{"formula": "K2PbPuCl8", "sg": "P2/m, monoclinic", "xc": "r2SCAN+U", "E_form [eV atom⁻¹]": -1.92}
{"formula": "LuNiO3", "sg": "P21/c", "xc": "r2SCAN+U", "E_form [eV atom⁻¹]": -2.48}